DFT results

ReB2-type WB2 in P63/mmc by r2SCAN => calculated band gap 0.00 eV
monoclinic CaY2Se4 in No. 12 by HSEsol => calculated band gap 2.41 eV
HfNiGe in F-43m, -1% biaxial strain in the (001) plane by HSE06 => calculated band gap 0.71 eV
Mg2OsH6 in Fm-3m by evGW0 => calculated band gap 5.03 eV